Simulation summary

SrIrGe₃ in Fmm2 was studied in optB86b-vdW, where its conventional cell volume (20 atoms) equals 412.0 Å³.